DFT results

Ca3(BO3)2 [R-3c], Si_B | r2SCAN with HSE06 band edges | ZPL energy for hole capture by the 0 charge state: 3.43 eV | Franck–Condon relaxation energy on hole trapping by the 0 charge state: 1.67 eV | ⟨ħω⟩ (h⁺ capture, initial q = 0): 70 meV | lower-bound estimate of the Huang–Rhys parameter S for hole trapping in charge state 0: 24.1 | classical energy barrier for hole capture by multiphonon emission at charge 0: 0.46 eV | PL peak position for radiative hole capture by the 0 charge state: 1.76 eV